Calculated properties

Q: What does OFR2 give for β-Ti3Au?
A: The unit cell volume (Z = 2) is 129.2 Å³.

Q: What does r2SCAN give for Sc3Ir2Ga in #123?
A: The unit cell volume is 103.3 Å³ and the number of formula units Z is 1.

Q: What does PET-OMat-S (machine-learned potential) give for CsAgF3 in #140?
A: The unit cell volume is 379.2 Å³ and the number of formula units Z is 4.

Task: estimate the r2SCAN+D3(BJ)-ATM result for Cs4Cu3Ag in Pmm2.
Answer: unit cell volume (8 atoms) 307.6 Å³

Task: estimate the r2SCAN+rVV10 result for half-Heusler zirconium nickel tin in #216.
Answer: unit cell volume 226.3 Å³ and number of atoms in the cell 12

Task: estimate the r2SCAN+rVV10 result for NbMo2O8 in #12.
Answer: unit cell volume 334.4 Å³ and number of atoms in the cell 22

Q: What does r2SCAN-L give for Ru2Al3 in #139?
A: The unit cell volume (Z = 2) is 135.8 Å³.

Q: What does r2SCAN give for Mg2CuAgBi2 in Pm?
A: The unit cell volume (24 atoms) is 555.1 Å³.

Q: What does SevenNet-0 (machine-learned potential) give for manganese germanium nitride in #156 (remark: not the ground state)?
A: The unit cell volume is 48.68 Å³ and the number of formula units Z is 1.

Q: What does r2SCAN+U give for hexagonal cesium nickel fluoride?
A: The unit cell volume (Z = 2) is 175.9 Å³.

Task: estimate the HSE06 result for barium sulfate in #225.
Answer: unit cell volume (48 atoms) 854.9 Å³

Q: What does rev-vdW-DF2 give for bismuth selenochloride in #62?
A: The unit cell volume is 335.4 Å³ and the number of formula units Z is 4.

Task: estimate the rigid-ion Morse (force field) result for SnGe2SiO8 in Imm2.
Answer: unit cell volume (48 atoms) 467.7 Å³

Q: What does HSE06 give for MgAg2Se4 in I41/a?
A: The unit cell volume is 630.9 Å³, the number of atoms in the cell is 28 and the volume per atom is 22.53 Å³.

Task: estimate the r2SCAN result for KNS3 in R3m.
Answer: unit cell volume (hexagonal axes, Z = 3) 362.6 Å³

Q: What does EAM (force field) give for PtCu3 in #221?
A: The unit cell volume (4 atoms) is 47.20 Å³.

Q: What does r2SCAN give for RbCuRuF6 in C2/c?
A: The unit cell volume is 560.5 Å³, the number of formula units Z is 4 and the volume per atom is 15.57 Å³.

Q: What does PET-OMat-S (machine-learned potential) give for PtCoO2 in R-3m?
A: The unit cell volume (hexagonal axes) is 126.0 Å³, the number of atoms in the cell is 12 and the volume per atom is 10.50 Å³.

Q: What does SevenNet-l3i5 (machine-learned potential) give for Sc6FeTe2 in P-62m?
A: The unit cell volume is 196.2 Å³, the number of formula units Z is 1 and the volume per atom is 21.80 Å³.

Task: estimate the r2SCAN+rVV10 result for KMnTe3 in P-1.
Answer: unit cell volume (Z = 2) 312.6 Å³ and volume per atom 31.26 Å³

Task: estimate the PBE result for Ti2Ni2AlP in R3m.
Answer: unit cell volume (hexagonal axes) 264.6 Å³, number of atoms in the cell 18 and volume per atom 14.70 Å³

Q: What does r2SCAN+rVV10 give for Mg4GeBiI in P-3m1?
A: The unit cell volume (Z = 2) is 375.2 Å³.

Task: estimate the RPBE result for silver.
Answer: unit cell volume 74.75 Å³ and number of atoms in the cell 4

Q: What does r2SCAN give for MgS in F-43m?
A: The unit cell volume is 181.6 Å³, the number of formula units Z is 4 and the volume per atom is 22.70 Å³.

Task: estimate the GFN1-xTB (tight binding) result for In3GaP4 in #156.
Answer: unit cell volume (8 atoms) 202.7 Å³ and volume per atom 25.34 Å³

Task: estimate the PBE result for phenacite-type germanium nitride.
Answer: unit cell volume (14 atoms) 182.3 Å³ and volume per atom 13.02 Å³

Task: estimate the SevenNet-0 (machine-learned potential) result for BaLaAu2Sn2 in #164.
Answer: unit cell volume 176.5 Å³ and number of atoms in the cell 6

Q: What does r2SCAN give for potassium monofluorophosphate in #62?
A: The unit cell volume (Z = 4) is 451.6 Å³.

Q: What does r2SCAN give for CuIn2WO4 in #14?
A: The unit cell volume is 229.3 Å³ and the number of atoms in the cell is 16.

Q: What does GFN1-xTB (tight binding) give for In4As3Sb in #156?
A: The unit cell volume (8 atoms) is 237.2 Å³.

Q: What does SevenNet-l3i5 (machine-learned potential) give for Zr3GeO8 in P2/m?
A: The unit cell volume (12 atoms) is 149.2 Å³.

Task: estimate the vdW-DF-cx result for AgCuO2 in #14.
Answer: unit cell volume 89.83 Å³ and number of atoms in the cell 8